DFT results

BaAg2CuF8 [I-4, #82] by r2SCAN meta-GGA → magnetic moment per atom 0.1 Bohr magnetons per atom
Gd3ScO [Pm-3m, #221] by TM (remark: not the ground state) → magnetic moment per atom 4.4 Bohr magnetons per atom
Sc2GeSe5 [C2/c, #15] by r2SCAN+rVV10 → magnetic moment per atom 0.0 Bohr magnetons per atom
BaSr2MgSi2O8 [P-3m1, #164] by r2SCAN meta-GGA → magnetic moment per atom 0.0 Bohr magnetons per atom
MnPt3O8 [R-3m, #166] by HSE06 hybrid DFT → magnetic moment per atom 0.0 Bohr magnetons per atom
Co4NiVS8 [R3m, #160] by r2SCAN+rVV10 → magnetic moment per atom 0.2 Bohr magnetons per atom
Li2Ac3Tl4 [C2/m, #12] by r2SCAN meta-GGA → magnetic moment per atom 0.1 Bohr magnetons per atom
MnRuSi2 [P21], on the lattice of MnFeSi2 by DFT (PBEsol) → magnetic moment per atom 0.1 Bohr magnetons per atom
Co3Si [Pm-3m] by r2SCAN meta-GGA → magnetic moment per atom 1.1 Bohr magnetons per atom
EuZnGeS4 [Fddd] by PBE0 → magnetic moment per atom 0.5 Bohr magnetons per atom
Zr5Mn4Rh [P4/mmm] by r2SCAN meta-GGA → magnetic moment per atom 0.0 Bohr magnetons per atom
β-Mn3Al9Si by r2SCAN meta-GGA → magnetic moment per atom 0.4 Bohr magnetons per atom
HgZnSeS [I212121] by r2SCAN meta-GGA → magnetic moment per atom 0.0 Bohr magnetons per atom
ZrV2Al4 [I4/mmm, #139] by r2SCAN meta-GGA → magnetic moment per atom 0.0 Bohr magnetons per atom
CuAlF5 [C2/c, #15] by r2SCAN+U → magnetic moment per atom 0.0 Bohr magnetons per atom
ScTiPd2Sn2 [P-4m2, #115] by DFT-LDA → magnetic moment per atom 0.0 Bohr magnetons per atom